Computed values

rhombohedral As4 B1 Ga2 In1 in R3m, (0001) in-plane biaxial strain of -0.8% by DFT (r2SCAN) => softest optical mode frequency at q = 0 (negative if unstable) 42.57 cm-1